| compound | space group | method | cell volume (20 atoms) [Å³] |
|---|---|---|---|
| tetragonal In<sub>4</sub>AlP<sub>3</sub>As<sub>2</sub> | I-4m2 | SG4 | 505.2 |